r²SCAN run on strontium gold tin sulfide (SrAu₂SnS₄) (space group I222) finished: unit cell volume (Z = 2) = 413.4 Å³
optB88-vdW run on La6Sb3Se2S (space group C2/m) finished: unit cell volume (24 atoms) = 759.2 Å³
r2SCAN+rVV10 run on InSi₂Bi (space group I4̄2d) finished: volume of the unit cell = 460.0 Å³, number of formula units Z = 4, volume per atom = 28.75 Å³
GGA-PBE run on 1T-titanium(IV) telluride finished: unit-cell volume = 85.80 Å³, number of atoms in the cell = 3
r²SCAN run on Y-Ga-Al compound Y₆Ga₂Al (space group Pnma) finished: volume of the conventional unit cell (Z = 4) = 949.7 Å³, volume per atom = 26.38 Å³
r²SCAN run on sodium hafnium aluminum silicide (NaHf₂Al₇Si) (space group P4/nmm) finished: volume of the conventional unit cell = 393.1 Å³, number of formula units Z = 2, volume per atom = 17.87 Å³
GGA-PBEsol run on CsAu3Se2 (space group P-3m1) finished: conventional cell volume (6 atoms) = 177.9 Å³
PET-OMat-S (machine-learned potential) run on Mn₄VFeGe₂N₂ (space group I422) finished: cell volume = 222.6 Å³, number of formula units Z = 2, volume per atom = 11.13 Å³
r2SCAN+rVV10 run on Rb3LiBr4 (space group C2/m) finished: unit cell volume (32 atoms) = 1128 Å³, volume per atom = 35.26 Å³
PET-OMat-S (machine-learned potential) run on manganese copper aluminum carbide (Mn₆CuAlC₂) (space group P4/mmm) finished: unit cell volume (Z = 1) = 111.3 Å³, volume per atom = 11.13 Å³
GGA-PBEsol run on Ca-Mg-Ag-Y compound CaMgAgY (space group F4̄3m) finished: unit cell volume (16 atoms) = 404.1 Å³, volume per atom = 25.26 Å³
PET-OMat-S (machine-learned potential) run on Co-Cu-Al compound Co₂CuAl₃ (space group P4/mmm) finished: unit-cell volume (6 atoms) = 72.98 Å³, volume per atom = 12.16 Å³
r²SCAN run on RhSn (space group P213) finished: unit cell volume = 136.9 Å³, number of formula units Z = 4
GGA-PBEsol run on hafnium vanadium nitride (HfVN₂) (space group Pmmn) (remark: not the ground state; doubtful) finished: cell volume (8 atoms) = 80.14 Å³
GGA-PBEsol run on LiF₂H (space group R3̄m) finished: unit cell volume (hexagonal axes, 12 atoms) = 100.9 Å³
LDA run on Pt-Ag compound PtAg (space group P4/mmm) finished: volume of the conventional unit cell (Z = 1) = 30.74 Å³
GGA-PBEsol run on Na3BiSe4 (space group Cmmm) finished: unit cell volume = 401.1 Å³, number of atoms in the cell = 16, volume per atom = 25.07 Å³
rVV10 run on XeC₂O₄F₂ (space group C2/m) finished: unit-cell volume (18 atoms) = 302.3 Å³
HSE run on Na₂AgSiO₄ (space group P4/nmm) finished: unit-cell volume = 229.6 Å³, number of formula units Z = 2, volume per atom = 14.35 Å³
r²SCAN run on nickel hafnium oxide (NiHf₁₁O₂₄) (space group P1) finished: conventional cell volume = 409.3 Å³, number of atoms in the cell = 36
r2SCAN-L run on tungsten digermanide (space group I4/mmm) finished: volume of the unit cell (6 atoms) = 91.92 Å³, volume per atom = 15.32 Å³
r2SCAN+rVV10 run on Eu4OI6 (space group P63mc) finished: cell volume = 735.7 Å³, number of formula units Z = 2
r2SCAN+rVV10 run on palladium rhodium telluride (PdRh₂Te₆) (space group C2/m) finished: volume of the unit cell (18 atoms) = 439.0 Å³
GGA-PBEsol run on zirconium tantalum niobium nitride (ZrTaNb₄N₆) (space group P3m1) finished: unit-cell volume (12 atoms) = 127.4 Å³